Calculated properties

## Sc4CoPd2Ag in R-3m
r²SCAN results
unit-cell volume (hexagonal axes, Z = 3): 428.9 Å³

## CaCo4O5 in C2/m, monoclinic
r2SCAN+U results
unit-cell volume: 207.8 Å³
number of formula units Z: 2

## monoclinic HfO2 in P21/c
MACE-MPA-0 (machine-learned potential) results
unit-cell volume: 141.0 Å³
number of formula units Z: 4
volume per atom: 11.75 Å³

## CsLiCdF6 in P312, trigonal
r²SCAN results
unit-cell volume (Z = 1): 163.6 Å³

## TiCoGe in Pnma, orthorhombic
GGA-PBEsol results
unit-cell volume (Z = 4): 160.2 Å³

## Fe2PtCo in Pmmm, orthorhombic
GGA-PBEsol results
unit-cell volume (4 atoms): 48.67 Å³

## NaTlTa2O6 in R-3, rhombohedral
r²SCAN results
unit-cell volume (hexagonal axes, 60 atoms): 919.2 Å³

## W2MoMnB4 in Pmm2, orthorhombic
r²SCAN results
unit-cell volume (8 atoms): 79.44 Å³